Simulation summary

According to GGA-PBEsol, ZnTe (zinc telluride) (P6_3mc) has a cell volume V (12 atoms) of 336.0 Å³ and a volume per atom of 28.00 Å³.

At the rev-vdW-DF2 level, CaAt2 (calcium astatide) (P-3m1) shows a cell volume V of 129.2 Å³, a number of formula units Z of 1 and a volume per atom of 43.05 Å³.

At the PET-OMat-S (machine-learned potential) level, L12 Al3Lu shows a cell volume V of 74.41 Å³ and a number of atoms in the cell of 4.

At the r²SCAN level, TaPd6In (P4/mmm) shows a cell volume V of 124.6 Å³ and a number of formula units Z of 1.